compound  symmetry  theory  result
IrCu4Ag4  I4/mmm  DFT-HSE06  unit cell volume 265.3 Å³; number of atoms in the cell 18
rhombohedral AgTlF6  R-3  DFT-r2SCAN  unit cell volume (hexagonal axes) 346.6 Å³; number of formula units Z 3
orthorhombic Al2CuPt  Imm2  MS-PBEl  cell volume V 113.0 Å³; number of atoms in the cell 8; volume per atom 14.12 Å³
In3AlN2Sb2  Pm  MACE-MPA-0 (machine-learned potential)  volume of the conventional unit cell 169.7 Å³; number of formula units Z 1; volume per atom 21.21 Å³
cubic LiNa3H4  Pm-3m  DFT-PBE  unit cell volume 102.0 Å³; number of atoms in the cell 8
CsAlS2  C2/c  r2SCAN+rVV10  cell volume V (16 atoms) 481.0 Å³
cubic TlRh2Sc  Fm-3m  DFT-r2SCAN  conventional cell volume (Z = 4) 268.3 Å³; volume per atom 16.77 Å³
monoclinic Zr4GaC2S4  P2/m  DFT-r2SCAN  unit-cell volume 188.0 Å³; number of atoms in the cell 11; volume per atom 17.09 Å³
Eu(OH)2Cl  P21/m  r2SCAN+rVV10  volume of the conventional unit cell 143.2 Å³; number of formula units Z 2
trigonal Ru2BaO6  P-31m  DFT-PBEsol  conventional cell volume 130.7 Å³; number of formula units Z 1; volume per atom 14.52 Å³
KSbO2  Pbcm  r2SCAN+rVV10  conventional cell volume (16 atoms) 317.4 Å³
trigonal AlInN2  P3m1  DFT-r2SCAN  conventional cell volume 103.4 Å³; number of formula units Z 2
monoclinic Al7ScN8  Pm  DFT-PBE  cell volume V 177.6 Å³; number of formula units Z 1
triclinic Rb3As4OCl6F7  P1  DFT-HSE06  cell volume V (21 atoms) 582.3 Å³
rhombohedral NbTa4TiGe3  R3  DFT-PBEsol  unit cell volume (hexagonal axes, 27 atoms) 473.5 Å³
hexagonal GeSiAs2  P6_3mc  r2SCAN+rVV10  unit cell volume 186.6 Å³; number of formula units Z 2; volume per atom 23.33 Å³